Computed values

Within r2SCAN+rVV10, Ag2HgSnTe3S in Cm, monoclinic is found to have a calculated lowest direct bandgap of 0.27 eV.
Li<sub>4</sub>Ca<sub>3</sub>Ge<sub>2</sub>N<sub>6</sub> in C2/m, No. 12 was studied in HSE, where its calculated lowest direct bandgap equals 3.93 eV.
Within HSE, potassium pyruvate in P2<sub>1</sub>/c, No. 14 is found to have a calculated lowest direct bandgap of 4.30 eV and a calculated band gap including spin-orbit coupling of 4.18 eV.
Within HSE, CsNdCr2O8 in P2/c (remark: 4f levels left out) is found to have a calculated lowest direct bandgap of 4.39 eV.
Within HSE, the lanthanum magnesium nickel oxide La<sub>2</sub>MgNiO<sub>6</sub> in R-3, No. 148 is found to have a calculated lowest direct bandgap of 2.93 eV and a calculated band gap including spin-orbit coupling of 2.66 eV.
Within HSE, Cs<sub>2</sub>Ba<sub>4</sub>Fe<sub>4</sub>Sn<sub>3</sub>O<sub>17</sub> in R32, No. 155 is found to have a calculated lowest direct bandgap of 2.63 eV, a crystallographic density D<sub>x</sub> of 5.45 g/cm³ and a formation energy with respect to competing phases of 43 meV atom⁻¹.
PbGe(PO4)2 in C2/c was studied in HSE, where its calculated lowest direct bandgap equals 5.89 eV, its calculated band gap including spin-orbit coupling equals 5.42 eV and its calculated direct band gap with SOC equals 5.42 eV.
Within r²SCAN, Cs<sub>2</sub>NbOF<sub>5</sub> in I4mm, No. 107 is found to have a calculated lowest direct bandgap of 5.09 eV.
the calcium yttrium zirconium nitride CaY<sub>2</sub>ZrN<sub>4</sub> in P2/m, No. 10 was studied in HSE, where its calculated lowest direct bandgap equals 0.44 eV, its calculated band gap including spin-orbit coupling equals 0.43 eV and its calculated direct band gap with SOC equals 0.43 eV.
Within HSE, CuCr4VSe8 in F-43m is found to have a calculated lowest direct bandgap of 1.29 eV.
RbLiSm2S4 in Cmcm was studied in HSE (remark: 4f levels left out), where its calculated lowest direct bandgap equals 2.72 eV.
Within HSE, SrCrO(AsO<sub>4</sub>) in C2/c, No. 15 is found to have a calculated lowest direct bandgap of 3.41 eV.
Within r2SCAN+rVV10, the potassium praseodymium erbium selenide K<sub>2</sub>PrErSe<sub>4</sub> in P2/m, No. 10 (remark: 4f levels left out) is found to have a calculated lowest direct bandgap of 2.15 eV.
CaGd2O4 in Cmcm was studied in HSE, where its calculated lowest direct bandgap equals 4.55 eV.
K4Zn2SnSi in Amm2 was studied in HSE, where its calculated lowest direct bandgap equals 1.00 eV, its calculated band gap including spin-orbit coupling equals 0.69 eV and its calculated direct band gap with SOC equals 0.99 eV.
TlSnS3 in P-1 was studied in HSE, where its calculated lowest direct bandgap equals 2.30 eV, its calculated band gap including spin-orbit coupling equals 1.98 eV and its calculated direct band gap with SOC equals 2.27 eV.
the rubidium copper gold chloride RbCuAuCl<sub>6</sub> in P1, No. 1 was studied in HSE, where its calculated lowest direct bandgap equals 2.66 eV and its calculated band gap including spin-orbit coupling equals 2.62 eV.
Within HSE, SrScSi<sub>4</sub>N<sub>7</sub> in P6<sub>3</sub>mc, No. 186 is found to have a calculated lowest direct bandgap of 4.47 eV.
Within HSE, CSe2 in Cmce is found to have a calculated lowest direct bandgap of 2.67 eV.
the rubidium mercury sulfide Rb<sub>6</sub>HgS<sub>4</sub> in P6<sub>3</sub>mc, No. 186 was studied in HSE, where its calculated lowest direct bandgap equals 2.55 eV, its calculated band gap including spin-orbit coupling equals 2.52 eV and its calculated direct band gap with SOC equals 2.52 eV.
ScSI in Pmmn, No. 59 was studied in r²SCAN, where its calculated lowest direct bandgap equals 2.11 eV.
Within HSE, the strontium lanthanum oxide Sr<sub>2</sub>La<sub>2</sub>O<sub>5</sub> in Cmce, No. 64 is found to have a calculated lowest direct bandgap of 4.95 eV, a calculated band gap including spin-orbit coupling of 4.91 eV, a crystallographic density D<sub>x</sub> of 6.20 g/cm³ and a formation energy with respect to competing phases of 84 meV atom⁻¹.
the bismuth tantalum oxide BiTa<sub>3</sub>O<sub>10</sub> in Pmm2, No. 25 was studied in r2SCANh, where its calculated lowest direct bandgap equals 1.37 eV, its crystallographic density D<sub>x</sub> equals 7.63 g/cm³ and its formation energy with respect to competing phases equals 152 meV atom⁻¹.
Rb<sub>3</sub>YSb<sub>2</sub>O<sub>6</sub> in P-3m1, No. 164 was studied in HSE, where its calculated lowest direct bandgap equals 4.19 eV, its calculated band gap including spin-orbit coupling equals 3.86 eV and its calculated direct band gap with SOC equals 4.13 eV.